- rubidium barium aluminum fluoride (RbBaAlF6) (space group No. 186): r2SCAN+rVV10 cell volume V 258.5 Å³, number of atoms in the cell 18